Simulation summary

When Hf5Mn7 (P-3m1) is calculated with DFT (r2SCAN), the total DOS at the Fermi energy calculated with SOC is 0.87 per eV per atom and the cohesive energy E_c including the spin-orbit interaction is 4.51 eV/atom. We ran r2SCAN+rVV10 on Tl3BSe3 (P2_1/m) and found that its rms atomic displacement of thallium per Cartesian direction at 0 K is 0.049 Å, its rms atomic displacement of boron per Cartesian direction at 0 K is 0.065 Å and its rms atomic displacement of selenium per Cartesian direction at 0 K is 0.054 Å. We ran DFT (r2SCAN) on SrFePdAs2 (I-4m2) and found that its 11 component of the elastic stiffness tensor in Voigt notation is 127 GPa, its 12 component of the elastic stiffness tensor in Voigt notation is 38.3 GPa, its 13 component of the elastic stiffness tensor in Voigt notation is 51.0 GPa, its 33 component of the elastic stiffness tensor in Voigt notation is 61.1 GPa, its 44 component of the elastic stiffness tensor in Voigt notation is 25.6 GPa and its 66 component of the elastic stiffness tensor in Voigt notation is 28.5 GPa. When MgB4 (Pnma) is calculated with DFT (r2SCAN), the linear thermal expansion coefficient α_a at room temperature is -6.7 ppm/°C, the axial thermal expansivity (1/b)(db/dT) at room temperature is 5.2 ppm/°C and the linear thermal expansion coefficient along the c axis at room temperature is 18.7 ppm/°C. When ReMn2Ga (Fm-3m) is calculated with hybrid DFT (HSE06), the bulk modulus B_0 is 288 GPa. When Sr4CoNbO8 (Cmmm) is calculated with r2SCAN+U, the Sr phonon band center is 143 1/cm, the Co phonon band center is 330 1/cm, the Nb phonon band center is 274 1/cm and the O phonon band center is 407 1/cm. When the (110) surface of AlTa3N4 (Pm-3m) is calculated with DFT (r2SCAN) (remark: perhaps lowered by a distortion), the surface energy σ is 0.42 J m⁻². We ran r2SCAN+rVV10 on BrF3 (Cmc2_1) and found that its V_zz(Br) is -158 ×10²¹ V/m², its asymmetry parameter η of the Br EFG tensor is 0.08, its modulus of the bromine nuclear quadrupole coupling e²Qq/h is 1178 MHz and its highest ν_NQR(Br) is 590 MHz. We ran DFT (r2SCAN) on CsAlSi2As4 (P2) and found that its formation energy from the elements is -0.24 eV/atom. When NaVCl6 (R-3) is calculated with PET-OMAD-S (machine-learned potential), the cell volume per atom is 25.3 Å³ per atom. When Ag2TeF6 (P4_2/mnm) is calculated with r2SCAN0, the formation energy from the elements is -1.73 eV/atom. We ran DFT (r2SCAN) on IrAsTe (P2_13) and found that its maximum thickness-shear electromechanical coupling coefficient k² is 0.1 %, its largest thin-film piezoelectric coefficient e_31,f is 0.17 C m⁻² and its maximum harvesting FOM (e_31,f)²/(ε_0ε_r) is 0.16 GPa.